Computed values

| formula | symmetry | functional | result |
|---|---|---|---|
| C$_{10}$H$_9$CuN$_3$O$_6$PV | P$\bar{1}$ | r2SCAN+rVV10 | Cu-site V$_{zz}$ -14.3 ×10²¹ V/m²; EFG asymmetry (Cu) 0.88; Cu quadrupolar coupling magnitude 76.0 MHz; Cu NQR frequency ν$_{NQR}$ (highest line) 42.7 MHz; V-site V$_{zz}$ -4.63 ×10²¹ V/m²; EFG asymmetry (V) 0.63 |
| Hf$_4$CN$_3$ | R$\bar{3}$m | Meep, on r2SCAN | WGP ER (λ = 365 nm) 5.8 dB; transmission of the wire grid at 365 nm 65 % |